formula & symmetry & theory & result \\
\hline
TaGe & Immm & DFT (r2SCAN) & density of electronic states g(E) within roughly 0.2 eV on either side of the Fermi level 0.207 states/eV per atom; mean magnitude of the group velocity on the Fermi surface 4.256 10⁵ m/s; Voigt–Reuss–Hill shear modulus 82.08 GPa; Young's modulus (Voigt–Reuss–Hill average) 212.4 GPa; Poisson's ratio (Hill) 0.294; aggregate compressional wave velocity VP 4.821 km s⁻¹ \\
Ga2PdNi5 & Pbam & DFT (r2SCAN) & saturation magnetisation μ_0M_s 0.23 T; degree of spin polarisation at the Fermi energy -61 % \\